* Mg2PdIn (P4/mmm): r²SCAN Mg-site V_zz 0.31 ×10²¹ V/m², (V_xx − V_yy)/V_zz at the Mg site 0.00, Mg quadrupolar coupling magnitude 1.50 MHz, highest zero-field quadrupole resonance frequency of the Mg nuclei 0.449 MHz, Pd-site V_zz 3.11 ×10²¹ V/m², (V_xx − V_yy)/V_zz at the Pd site 0.00
* AuP2Pd5 (Immm): r²SCAN P-site V_zz 4.01 ×10²¹ V/m², (V_xx − V_yy)/V_zz at the P site 0.90
* Ba2Bi2In2Sb (C2/m): r2SCAN+rVV10 Sb-site V_zz 28.4 ×10²¹ V/m², (V_xx − V_yy)/V_zz at the Sb site 0.03, Sb quadrupolar coupling magnitude 373 MHz, highest zero-field quadrupole resonance frequency of the Sb nuclei 112 MHz
* Sb2SeSn3 (P21/c): r2SCAN+rVV10 Se-site V_zz -2.27 ×10²¹ V/m², (V_xx − V_yy)/V_zz at the Se site 0.42